LAK gives Pb4CdS3Se2 (space group I4/mmm, tetragonal) a formation energy per atom of -0.7 eV per atom. r2SCAN+rVV10 predicts that FeC6O2N6H8 (space group C2/m, monoclinic) has an effective electron mass in the b direction of 18 m0 and an electron effective mass perpendicular to the ab plane of 20 m0. r2SCAN+U gives Ga7Fe9O24 (space group P1, triclinic) a hull distance of 18 meV atom⁻¹ and a ρ of 5.43 g cm⁻³. r2SCAN+U and HSE06 predicts that MnIn2TiO6 (space group R3) has an elastic modulus c15 of 3.3 GPa. an optimally tuned hybrid (PBE-based, with a spin-orbit correction) predicts that ScY2H3O3 (space group Imm2, orthorhombic) has a calculated optimally tuned hybrid-functional separation between the lowest direct gap and the fundamental gap of 0.18 eV. HSE06 + spin-orbit coupling predicts that positive charge carriers (holes) in GeB3 (space group Imma, orthorhombic) has a thermopower S with 1e+18 carriers/cm³ at 300 K of 601 uV/K, a thermopower S with 1e+19 carriers/cm³ at 300 K of 404 uV/K, a thermopower S with 1e+20 carriers/cm³ at 300 K of 222 uV/K and a thermopower S with 1e+21 carriers/cm³ at 300 K of 99 uV/K. r2SCAN+rVV10 gives WCs2S4 (space group P21/m, monoclinic) a calculated E_gap of 2.5 eV. r²SCAN predicts that NH4ZnBP2O8 (space group P-1, triclinic) has a heat capacity per unit mass at constant volume and 298 K of 0.776 J/g·K. r²SCAN predicts that D03 Mg3Y (space group Fm-3m, cubic) has a CIELAB lightness L* of 82, an a* of -5, a b* value of 6 and a CIELAB chroma of 8. PBEsol0 predicts that ZnLiTlS2 (space group I-4m2, tetragonal) has a calculated E_gap of 3.2 eV. HSE06+D3 gives chalcopyrite BeSiAs2 a calculated E_gap of 1.6 eV. MACE-MPA-0 (machine-learned potential) predicts that a rhenium dopant on a tantalum site (Re_Ta) in rhombohedral double perovskite TaBiBa2O6 (1-in-4 replacement) has a ΔE_sub of 5.5 eV. r2SCAN+rVV10 gives YPO4·2H2O (space group C2/c) a valence-band density-of-states effective mass of 12 m0, a VB effective density of states at 300 K of 9.9e+20 cm^-3 and a splitting of the top two valence bands of 0.00 eV. r2SCAN+rVV10 gives TiSi2(111) (Fddd)/monoclinic Bi2Se3O10(110) (remark: this method failed a lab check: work of separation) a separation work of 1.15 J/m^2. r2SCAN+U gives VMnLiF6 (space group P321, trigonal) (at 300 kelvin) a median MFP of heat-carrying phonons of 21 nm, a median speed of heat-carrying phonons of 3.0 km/s and a median τph (heat carriers) of 6.1 ps. r2SCAN+rVV10 with HSE06 band edges gives the hydrogen interstitial (H_i) in Al2Te5 (space group C2/m, monoclinic) (Δμ at the growth limit of lowest defect ΔHf) an E_f(q = +1, EF = E_VBM) of 0.95 eV and an E_f(q = -1, EF = E_VBM) of 1.91 eV.